Computed values

[r²SCAN+rVV10 with HSE06 band edges] Ba2ZnN2(001)/cubic CdS(100): valence offset (film less substrate) = 2.04 eV, conduction offset (film less substrate) = 1.11 eV
[r²SCAN+rVV10] ZnSnP2(110)/AlInAs2(112) [zincblende (110)], lattice match 4 (remark: not checked against measurements): valence offset (film less substrate) = -0.11 eV, conduction offset (film less substrate) = 0.05 eV
[r²SCAN+rVV10 with HSE06 band edges] P42/m La2Pd2O5(100) on P4/ncc Sr3SiO5(100): valence offset (film less substrate) = 0.44 eV, conduction offset (film less substrate) = -2.32 eV
[r²SCAN+rVV10 with HSE06 band edges] cubic GaN(110)/NdGaO3(001) (remark: 4f levels left out): valence offset (film less substrate) = 1.75 eV, conduction offset (film less substrate) = -0.92 eV
[r²SCAN+rVV10 with HSE06 band edges] Pnma GdScO3(001) on Fm-3m RbCl(110) (remark: 4f levels left out): valence offset (film less substrate) = 1.79 eV, conduction offset (film less substrate) = 1.78 eV
[r²SCAN+rVV10 with HSE06 band edges] BaSnF6(11-20)/CuGaS2(101): valence offset (film less substrate) = -5.25 eV, conduction offset (film less substrate) = 0.320 eV
[r²SCAN+rVV10 with HSE06 band edges] FeBO3(0001)/Sr2Si(010): valence offset (film less substrate) = -2.39 eV, conduction offset (film less substrate) = 0.55 eV
[r²SCAN+rVV10 with HSE06 band edges] AlN(10-10)/ScAlO3(110): valence offset (film less substrate) = 1.80 eV, conduction offset (film less substrate) = 0.913 eV
[r²SCAN+rVV10 with HSE06 band edges] InP(110)/BaSrTi2O6(110) [perovskite (100)]: valence offset (film less substrate) = 1.94 eV, conduction offset (film less substrate) = 0.0167 eV
[r²SCAN+rVV10 with HSE06 band edges] Cs2HgO2(101)/Bi2In4S9(100): valence offset (film less substrate) = 1.48 eV, conduction offset (film less substrate) = 2.58 eV
[r²SCAN+rVV10 with HSE06 band edges] Dy2O3(110)/cubic C(100) (remark: 4f levels left out): valence offset (film less substrate) = -2.24 eV, conduction offset (film less substrate) = -2.06 eV
[r²SCAN+rVV10 with HSE06 band edges] BiOBr(001)/BiOCl(001): valence offset (film less substrate) = 0.375 eV, conduction offset (film less substrate) = -0.194 eV
[r²SCAN+rVV10 with HSE06 band edges] CsHgF3(110)/VFeSb(110): valence offset (film less substrate) = -1.32 eV, conduction offset (film less substrate) = -0.44 eV
[r²SCAN+rVV10 with HSE06 band edges] Sr2TiO4(001)/BiCuS2(001): valence offset (film less substrate) = -0.602 eV, conduction offset (film less substrate) = 1.73 eV
[r²SCAN+rVV10 with HSE06 band edges] KMgH3(110)/BaSnO3(100), lattice match 3: valence offset (film less substrate) = 1.39 eV, conduction offset (film less substrate) = 2.42 eV
[r²SCAN+rVV10 with HSE06 band edges] AlP(110)/cubic LaAlO3(110), lattice match 2: valence offset (film less substrate) = 2.65 eV, conduction offset (film less substrate) = 0.0454 eV
[r²SCAN+rVV10 with HSE06 band edges] Fm-3m BaF2(111) on Pm-3m LaAlO3(110): valence offset (film less substrate) = -3.51 eV, conduction offset (film less substrate) = 0.457 eV
[r²SCAN+rVV10 with HSE06 band edges] Si(100)/Sr2Sn(001): valence offset (film less substrate) = -0.398 eV, conduction offset (film less substrate) = 0.190 eV
[r²SCAN+rVV10 with HSE06 band edges] ScAuSn(110)/RbLuO2(10-11), lattice match 2: valence offset (film less substrate) = 4.29 eV, conduction offset (film less substrate) = -0.725 eV
[HSE06 hybrid DFT] AgGaS2(101)/ZnSiAs2(101) (remark: this method missed its lab check): valence offset (film less substrate) = -1.52 eV, conduction offset (film less substrate) = -0.94 eV
[r²SCAN+rVV10 with HSE06 band edges] hexagonal ZnS(10-10) [4H polytype]/AlAs(110): valence offset (film less substrate) = -0.65 eV, conduction offset (film less substrate) = 0.81 eV
[r²SCAN+rVV10 with HSE06 band edges] cubic CdS(110)/AlInP2(100) [zincblende (110)], lattice match 3 (remark: this method missed its lab check): valence offset (film less substrate) = -0.90 eV, conduction offset (film less substrate) = -0.98 eV
[r²SCAN+rVV10 with HSE06 band edges] tetragonal ZrO2(100)/cubic GeTe(110), lattice match 2: valence offset (film less substrate) = -3.99 eV, conduction offset (film less substrate) = 1.42 eV
[r²SCAN+rVV10 with HSE06 band edges] K2SiF6(111)/MoSe2(0001): valence offset (film less substrate) = -4.62 eV, conduction offset (film less substrate) = 4.19 eV